cubic Fe(100) on top of cubic LaP(100)
functional: r²SCAN+rVV10
remark: this method failed a lab check: work of separation
work of interfacial separation: 1.79 J m⁻²

OsBeSi (Pnma), (210) surface
functional: r²SCAN
work function: 4.88 eV

(110)-oriented intermetallic Au$_{2}$ZrAl surface (Fm$\bar{3}$m, #225)
functional: r²SCAN
specific surface energy: 1.37 J m⁻²

TiTaCo6 (Fm-3m)
functional: GGA-PBEsol
density: 10.71 g/cm^3
signed distance to the hull of all other phases (positive above): 3 meV per atom
DOS at the Fermi level: 1.07 per eV per atom

intermetallic Ti$_{12}$AlSn$_{3}$ (Pmmm, #47)
functional: r²SCAN
Ti 3d PDOS at E$_{F}$ (states/eV/Ti atom): 0.90
Al 3p PDOS at E$_{F}$ (states/eV/Al atom): 0.19
Sn 5s PDOS at E$_{F}$ (states/eV/Sn atom): 0.013
Sn 5p PDOS at E$_{F}$ (states/eV/Sn atom): 0.13

intermetallic RhPdAgIn (F$\bar{4}$3m, #216)
functional: r²SCAN
interband contribution to ε$_{2}$ at 0.5 eV: 18
interband contribution to ε$_{2}$ at 0.75 eV: 30
interband contribution to ε$_{2}$ at 1 eV: 30
interband contribution to ε$_{2}$ at 1.25 eV: 26
interband contribution to ε$_{2}$ at 1.5 eV: 20
interband contribution to ε$_{2}$ at 2 eV: 17

niobium palladium telluride NbPdTe$_{2}$ (P2$_{1}$/c, #14)
functional: r²SCAN+rVV10
total DOS at the Fermi energy calculated with SOC: 0.35 per eV per atom

ordered Pt$_{2}$Ge$_{0.5}$Si$_{0.5}$ (P4/mmm, #123)
functional: r²SCAN
Pt 5d PDOS at E$_{F}$ (states/eV/Pt atom): 0.17
Ge 4s PDOS at E$_{F}$ (states/eV/Ge atom): 0.051
Ge 4p PDOS at E$_{F}$ (states/eV/Ge atom): 0.22
Si 3p PDOS at E$_{F}$ (states/eV/Si atom): 0.21

thallium mercury telluride Tl$_{2}$Hg$_{3}$Te$_{4}$ (C2/c, #15)
functional: r²SCAN
optical dielectric constant calculated with r2SCAN: 12.97

intermetallic HfCu$_{2}$Au (Pmmn, #59)
functional: r²SCAN
interband contribution to ε$_{2}$ at 3 eV: 15
interband contribution to ε$_{2}$ at 5 eV: 11

glassy B-C (49 at.% C, balance B, ρ = 1.772 g/cm³)
functional: r²SCAN+rVV10
remark: a learned potential made the glass; this method failed its lab check; its conductivities tend to be low
Allen–Feldman thermal conductivity κ$_{AF}$ at T = 600 K: 1.93 W/m·K

P$_{3}$Cl$_{14}$Br (I4/m, #87), -2% [110] uniaxial strain
functional: PET-OMAD-S+D3(BJ) (machine-learned potential)
mean atomic volume: 23.8 Å3/atom

thorium diarsenide (ThAs$_{2}$) (Pnma, #62), holes
functional: r²SCAN+SOC
remark: The undoped crystal's own electrons and holes change the coefficient by 10 μV/K or more up to 10²⁰ per cm³ at 300 K, up to 10²⁰ at 600 K and up to 10²⁰ at 900 K, and the second set's often at heavier doping and lower temperature too. Those values hang on the overlap, and on giving electrons and holes the same relaxation time. r2SCAN can close a real gap. HSE06 gives these bands no gap
Seebeck coefficient α for a doping density of 1e+18/cm³ at 600 K: 27 μV K⁻¹
Seebeck coefficient α for a doping density of 1e+19/cm³ at 600 K: 30 μV K⁻¹
Seebeck coefficient α for a doping density of 1e+20/cm³ at 600 K: 58 μV K⁻¹
Seebeck coefficient α for a doping density of 1e+21/cm³ at 600 K: 51 μV K⁻¹

zirconium nickel boride ZrNi$_{4}$B (P6/mmm, #191)
functional: r²SCAN
V$_{zz}$ at the B nucleus: -0.78 ×10²¹ V/m²
asymmetry parameter of the electric field gradient at B: 0.00
magnitude of the B quadrupole coupling constant: 0.762 MHz
highest-frequency B NQR line: 0.381 MHz

intermetallic La$_{2}$Cu$_{3}$AgGa$_{4}$ (P$\bar{4}$m2, #115)
functional: r²SCAN
stiffness coefficient c$_{11}$: 148 GPa
stiffness coefficient c$_{12}$: 44.1 GPa
stiffness coefficient c$_{13}$: 78.2 GPa
stiffness coefficient c$_{33}$: 118 GPa
stiffness coefficient c$_{44}$: 48.1 GPa
stiffness coefficient c$_{66}$: 29.2 GPa

yttrium magnesium titanium sulfide Y$_{3}$Mg$_{2}$TiS$_{8}$ (R$\bar{3}$m, #166)
functional: r²SCAN
magnetic moment per atom: 0.07 μB/atom